Calculated properties

Within DFT (r2SCAN), HfNi5Sb (P4/mmm) is found to have a colour CIELAB (L*) of 84, a colour CIELAB (a*) of 0.00, a colour CIELAB (b*) of 5 and a colour CIELAB (C*) of 5. Y2NiSn (P2_1/m) was studied in DFT (r2SCAN), where its colour CIELAB (L*) equals 77, its colour CIELAB (a*) equals -1, its colour CIELAB (b*) equals 10 and its colour CIELAB (C*) equals 10. Sr2MgZn2 (C2/c) was studied in DFT (r2SCAN), where its colour CIELAB (L*) equals 89, its colour CIELAB (a*) equals -3, its colour CIELAB (b*) equals 11 and its colour CIELAB (C*) equals 11. NbPdAu2 (P4/mmm) was studied in DFT (r2SCAN), where its colour CIELAB (L*) equals 81, its colour CIELAB (a*) equals 6, its colour CIELAB (b*) equals 1 and its colour CIELAB (C*) equals 6.